First-principles data

Crystal	Symmetry	Case	Functional	Remark	Result
orthorhombic Ba2Nb2O7	Cmc21	CB electrons	HSE06 + SOC	-	Seebeck coefficient at 900 K and a carrier concentration of 1e+18 cm⁻³ -718 μV/K; Seebeck coefficient at 900 K and a carrier concentration of 1e+19 cm⁻³ -520 μV/K; Seebeck coefficient at 900 K and a carrier concentration of 1e+20 cm⁻³ -325 μV/K; Seebeck coefficient at 900 K and a carrier concentration of 1e+21 cm⁻³ -148 μV/K
rhombohedral TeSe2	R-3m	CB electrons	r2SCAN + SOC	The undoped crystal's own electrons and holes change the coefficient by 10 μV/K or more up to 10¹⁸ per cm³ at 300 K, up to 10¹⁹ at 600 K and up to 10¹⁹ at 900 K, and the second set's often at heavier doping and lower temperature too. Those values hang on the gap, and on giving electrons and holes the same relaxation time. r2SCAN usually makes a gap too narrow. HSE06 gives these bands a gap of 0.25 eV	Seebeck coefficient at 900 K and a carrier concentration of 1e+18 cm⁻³ -6 μV/K; Seebeck coefficient at 900 K and a carrier concentration of 1e+19 cm⁻³ -42 μV/K; Seebeck coefficient at 900 K and a carrier concentration of 1e+20 cm⁻³ -140 μV/K
cubic Ca6Si2NF	Fm-3m	holes in the valence band	r2SCAN + SOC	The undoped crystal's own electrons and holes change the coefficient by 10 μV/K or more up to 10¹⁸ per cm³ at 600 K and up to 10¹⁹ at 900 K, and the second set's often at heavier doping and lower temperature too. Those values hang on the gap, and on giving electrons and holes the same relaxation time. r2SCAN usually makes a gap too narrow. HSE06 gives these bands a gap of 0.66 eV	Seebeck coefficient at 900 K and a carrier concentration of 1e+18 cm⁻³ 98 μV/K; Seebeck coefficient at 900 K and a carrier concentration of 1e+19 cm⁻³ 281 μV/K; Seebeck coefficient at 900 K and a carrier concentration of 1e+20 cm⁻³ 196 μV/K; Seebeck coefficient at 900 K and a carrier concentration of 1e+21 cm⁻³ 79 μV/K
tetragonal SmIrSi3	I4mm	holes in the valence band	HSE06 hybrid DFT	-	Seebeck coefficient at 900 K and a carrier concentration of 1e+18 cm⁻³ 7 μV/K; Seebeck coefficient at 900 K and a carrier concentration of 1e+19 cm⁻³ 7 μV/K; Seebeck coefficient at 900 K and a carrier concentration of 1e+20 cm⁻³ 8 μV/K; Seebeck coefficient at 900 K and a carrier concentration of 1e+21 cm⁻³ 7 μV/K
orthorhombic Ag2ZnSiS4	Pmn21	CB electrons	r2SCAN + SOC	-	Seebeck coefficient at 900 K and a carrier concentration of 1e+18 cm⁻³ -454 μV/K; Seebeck coefficient at 900 K and a carrier concentration of 1e+19 cm⁻³ -261 μV/K; Seebeck coefficient at 900 K and a carrier concentration of 1e+20 cm⁻³ -103 μV/K
CaTi2O5	C2	holes	HSE06 + SOC	The holes are so heavy that they may hop rather than move in bands, which the calculation assumes	Seebeck coefficient at 900 K and a carrier concentration of 1e+18 cm⁻³ 761 μV/K; Seebeck coefficient at 900 K and a carrier concentration of 1e+19 cm⁻³ 563 μV/K; Seebeck coefficient at 900 K and a carrier concentration of 1e+20 cm⁻³ 363 μV/K; Seebeck coefficient at 900 K and a carrier concentration of 1e+21 cm⁻³ 156 μV/K
stephanite (Ag5SbS4)	-	holes in the valence band	r2SCAN + SOC	The undoped crystal's own electrons and holes change the coefficient by 10 μV/K or more up to 10¹⁸ per cm³ at 900 K, and the second set's often at heavier doping and lower temperature too. Those values hang on the gap, and on giving electrons and holes the same relaxation time. r2SCAN usually makes a gap too narrow. HSE06 gives these bands a gap of 1.54 eV	Seebeck coefficient at 900 K and a carrier concentration of 1e+18 cm⁻³ 493 μV/K; Seebeck coefficient at 900 K and a carrier concentration of 1e+19 cm⁻³ 530 μV/K; Seebeck coefficient at 900 K and a carrier concentration of 1e+20 cm⁻³ 335 μV/K; Seebeck coefficient at 900 K and a carrier concentration of 1e+21 cm⁻³ 143 μV/K
orthorhombic Ag2HgGeSe2S2	Fmm2	CB electrons	HSE06 + SOC	-	Seebeck coefficient at 900 K and a carrier concentration of 1e+18 cm⁻³ -359 μV/K; Seebeck coefficient at 900 K and a carrier concentration of 1e+19 cm⁻³ -191 μV/K; Seebeck coefficient at 900 K and a carrier concentration of 1e+20 cm⁻³ -75 μV/K
trigonal WMo2Te2Se4	P3m1	CB electrons	HSE06 + SOC	-	Seebeck coefficient at 900 K and a carrier concentration of 1e+18 cm⁻³ -312 μV/K; Seebeck coefficient at 900 K and a carrier concentration of 1e+19 cm⁻³ -314 μV/K; Seebeck coefficient at 900 K and a carrier concentration of 1e+20 cm⁻³ -181 μV/K; Seebeck coefficient at 900 K and a carrier concentration of 1e+21 cm⁻³ -105 μV/K
LiNbO3-type zinc metatitanate	R3c	CB electrons	HSE06 + SOC	-	Seebeck coefficient at 900 K and a carrier concentration of 1e+18 cm⁻³ -890 μV/K; Seebeck coefficient at 900 K and a carrier concentration of 1e+19 cm⁻³ -692 μV/K; Seebeck coefficient at 900 K and a carrier concentration of 1e+20 cm⁻³ -493 μV/K; Seebeck coefficient at 900 K and a carrier concentration of 1e+21 cm⁻³ -295 μV/K
trigonal Ba3Ga2HfO8	P-3m1	holes in the valence band	HSE06 + SOC	-	Seebeck coefficient at 900 K and a carrier concentration of 1e+18 cm⁻³ 822 μV/K; Seebeck coefficient at 900 K and a carrier concentration of 1e+19 cm⁻³ 624 μV/K; Seebeck coefficient at 900 K and a carrier concentration of 1e+20 cm⁻³ 425 μV/K; Seebeck coefficient at 900 K and a carrier concentration of 1e+21 cm⁻³ 228 μV/K
zinc silicate-III	Pnma	holes in the valence band	r2SCAN + SOC	-	Seebeck coefficient at 900 K and a carrier concentration of 1e+18 cm⁻³ 812 μV/K; Seebeck coefficient at 900 K and a carrier concentration of 1e+19 cm⁻³ 614 μV/K; Seebeck coefficient at 900 K and a carrier concentration of 1e+20 cm⁻³ 416 μV/K; Seebeck coefficient at 900 K and a carrier concentration of 1e+21 cm⁻³ 226 μV/K
α-cristobalite germanium dioxide	-	holes in the valence band	r2SCAN + SOC	-	Seebeck coefficient at 900 K and a carrier concentration of 1e+18 cm⁻³ 855 μV/K; Seebeck coefficient at 900 K and a carrier concentration of 1e+19 cm⁻³ 657 μV/K; Seebeck coefficient at 900 K and a carrier concentration of 1e+20 cm⁻³ 460 μV/K; Seebeck coefficient at 900 K and a carrier concentration of 1e+21 cm⁻³ 268 μV/K
monoclinic PtGeSe4	C2/m	CB electrons	r2SCAN + SOC	The undoped crystal's own electrons and holes change the coefficient by 10 μV/K or more up to 10¹⁸ per cm³ at 600 K and up to 10¹⁹ at 900 K, and the second set's often at heavier doping and lower temperature too. Those values, of which some even have their sign reversed, hang on the gap, and on giving electrons and holes the same relaxation time. r2SCAN usually makes a gap too narrow. HSE06 gives these bands a gap of 0.94 eV	Seebeck coefficient at 900 K and a carrier concentration of 1e+18 cm⁻³ 27 μV/K; Seebeck coefficient at 900 K and a carrier concentration of 1e+19 cm⁻³ -370 μV/K; Seebeck coefficient at 900 K and a carrier concentration of 1e+20 cm⁻³ -376 μV/K; Seebeck coefficient at 900 K and a carrier concentration of 1e+21 cm⁻³ -188 μV/K
tetragonal Sc2Rh5GaB2	P4/mbm	CB electrons	r2SCAN + SOC	The undoped crystal's own electrons and holes change the coefficient by 10 μV/K or more up to 10²¹ per cm³ at 300 K, up to 10²¹ at 600 K and up to 10²¹ at 900 K, and the second set's often at heavier doping and lower temperature too. Those values, of which some even have their sign reversed, hang on the overlap, and on giving electrons and holes the same relaxation time. r2SCAN can close a real gap. HSE06 gives these bands no gap	Seebeck coefficient at 900 K and a carrier concentration of 1e+18 cm⁻³ 37 μV/K; Seebeck coefficient at 900 K and a carrier concentration of 1e+19 cm⁻³ 37 μV/K; Seebeck coefficient at 900 K and a carrier concentration of 1e+20 cm⁻³ 37 μV/K; Seebeck coefficient at 900 K and a carrier concentration of 1e+21 cm⁻³ 32 μV/K
hexagonal LuAuGe	P63mc	CB electrons	r2SCAN + SOC	The undoped crystal's own electrons and holes change the coefficient by 10 μV/K or more up to 10²¹ per cm³ at 300 K, up to 10²¹ at 600 K and up to 10²¹ at 900 K, and the second set's often at heavier doping and lower temperature too. Those values hang on the overlap, and on giving electrons and holes the same relaxation time. r2SCAN can close a real gap	Seebeck coefficient at 900 K and a carrier concentration of 1e+18 cm⁻³ -42 μV/K; Seebeck coefficient at 900 K and a carrier concentration of 1e+19 cm⁻³ -43 μV/K; Seebeck coefficient at 900 K and a carrier concentration of 1e+20 cm⁻³ -54 μV/K; Seebeck coefficient at 900 K and a carrier concentration of 1e+21 cm⁻³ -97 μV/K